DFT results

HSE06 predicts that monoclinic silver beryllium aluminum selenide (AgBeAlSe3) (P21) has a computed band gap of 3.1 eV. r2SCAN predicts that Mg2ZnS3 (Cc) has a mean Bader charge (Mg) of 1.67 e, a mean Bader charge (Zn) of 0.97 e and a mean Bader charge (S) of -1.44 e.